Computed values

| crystal | space group | method | result |
|---|---|---|---|
| LaNiCuSi2 | I-4m2 | DFT (PBEsol) | unit cell volume 162.0 Å³; number of formula units Z 2; volume per atom 16.20 Å³ |
| LiAg14In | I4/mmm | r2SCAN meta-GGA | conventional cell volume (Z = 2) 556.2 Å³ |
| Co4PdFe | Cm | MACE-MPA-0 (machine-learned potential) | unit cell volume (12 atoms) 144.3 Å³ |
| LaCo2NiIn6 | Pmmn | DFT (PBE) | cell volume 413.0 Å³; number of formula units Z 2; volume per atom 20.65 Å³ |
| ScTe3 | Cmcm | DFT (PBEsol) | volume of the unit cell 436.8 Å³; number of formula units Z 4; volume per atom 27.30 Å³ |
| MgNi2Al | Fm-3m | DFT (PBEsol) | unit cell volume (16 atoms) 200.2 Å³ |
| CaAgCuSi2 | I-4m2 | AM05 | volume of the unit cell 171.5 Å³; number of formula units Z 2 |
| BaPt2Bi2 | P2_1/m | r²SCAN+rVV10 | unit-cell volume (10 atoms) 259.7 Å³ |
| CuGaAlF7 | Imma | r²SCAN+D4 | volume of the unit cell 493.2 Å³; number of formula units Z 4 |
| HfTi2VO8 | P-1 | DFT (PBEsol) | volume of the unit cell (12 atoms) 128.2 Å³; volume per atom 10.68 Å³ |
| TiNi2Al | Fm-3m | r2SCAN meta-GGA | unit cell volume 200.0 Å³; number of formula units Z 4 |
| Y5Ag | P4/mmm | r2SCAN meta-GGA | unit-cell volume (Z = 1) 182.0 Å³ |